r²SCAN+D4 predicts that orthorhombic (CNBr)(CNCl) [Pmmn] has a unit cell volume of 251.5 Å³, a number of atoms in the cell of 12 and a volume per atom of 20.96 Å³.

LAK gives beta-cobalt a unit cell volume (4 atoms) of 46.26 Å³ and a volume per atom of 11.57 Å³.

PET-OMat (a learned potential that was trained on PBE), at its own relaxed structure and not DFT's gives Li3N [P6/mmm] a unit cell volume (Z = 1) of 44.20 Å³.

GAM gives rhombohedral ZnHg₃S₃Se [R3m] a unit-cell volume (hexagonal axes) of 655.0 Å³ and a number of formula units Z of 3.

PET-OMAD-S (machine-learned potential) gives rock-salt GaN [Fm-3m] a unit cell volume (8 atoms) of 75.28 Å³ and a volume per atom of 9.410 Å³.

DFT-PBEsol predicts that cubic potassium hexachlororhenate has a volume of the conventional unit cell of 933.8 Å³ and a number of atoms in the cell of 36.

PET-OMAD-S (machine-learned potential) gives B3 beryllium selenide a volume of the conventional unit cell (8 atoms) of 135.1 Å³.

DFT (LDA) predicts that tetragonal MnFeTe₂ [P-4m2] has a unit-cell volume of 81.36 Å³ and a number of atoms in the cell of 4.

DFT-PBEsol gives hexagonal Li₆AsSb [P-6m2] a unit-cell volume of 139.9 Å³ and a number of formula units Z of 1.

PET-MAD-S 1.6 (machine-learned potential) gives hexagonal K₃Sb (potassium antimonide) [P6₃/mmc] a unit cell volume of 346.0 Å³, a number of atoms in the cell of 8 and a volume per atom of 43.24 Å³.

DFT-r2SCAN gives monoclinic LaNb₇O₁₂ [P2₁/c] a conventional cell volume of 997.6 Å³ and a number of formula units Z of 4.

DFT-r2SCAN gives tetragonal Sc₄Au₆CuAg [I4mm] a unit-cell volume (24 atoms) of 431.1 Å³.

DFT-PBE gives FeTeS [P21/c] a unit-cell volume of 207.6 Å³ and a number of atoms in the cell of 12.

DFT-r2SCAN gives trigonal Ga₃AlAs₄ [P3m1] a unit-cell volume of 182.3 Å³, a number of formula units Z of 1 and a volume per atom of 22.78 Å³.

DFT-r2SCAN gives trigonal ScTa₂C₃ [P-3m1] a volume of the unit cell of 68.94 Å³ and a number of atoms in the cell of 6.

AM05 predicts that tetragonal ZrTaAg [P4/nmm] has a conventional cell volume (6 atoms) of 111.6 Å³.